Calculated properties

Calculations on Mg(HSO4)2 [P2_1/c] with r2SCAN yield an electric field gradient (EFG) V_zz at magnesium nuclei of 0.55 ×10²¹ V/m², a magnesium electric field gradient (EFG) asymmetry parameter of 0.13, a Mg NQCC (absolute value) of 2.65 MHz, a highest Mg NQR frequency of 0.793 MHz, an electric field gradient (EFG) V_zz at hydrogen nuclei of 3.17 ×10²¹ V/m² and a hydrogen electric field gradient (EFG) asymmetry parameter of 0.16.
Calculations on Li2AgNpCl8 [P-1] with r2SCAN+U yield an electric field gradient (EFG) V_zz at lithium nuclei of 0.028 ×10²¹ V/m², a lithium electric field gradient (EFG) asymmetry parameter of 0.32, a Li NQCC (absolute value) of 0.027 MHz, a highest Li NQR frequency of 0.014 MHz, an electric field gradient (EFG) V_zz at silver nuclei of 3.92 ×10²¹ V/m² and a silver electric field gradient (EFG) asymmetry parameter of 0.86.
With r2SCAN+rVV10, we obtain for Rb3NpSn2Te6 [C2/m] an electric field gradient (EFG) V_zz at tin nuclei of -1.13 ×10²¹ V/m² and a tin electric field gradient (EFG) asymmetry parameter of 0.06.
With r2SCAN, we obtain for YPd2Cu [I4/mmm] an electric field gradient (EFG) V_zz at copper nuclei of -6.19 ×10²¹ V/m², a copper electric field gradient (EFG) asymmetry parameter of 0.00, a Cu NQCC (absolute value) of 32.9 MHz and a highest Cu NQR frequency of 16.5 MHz.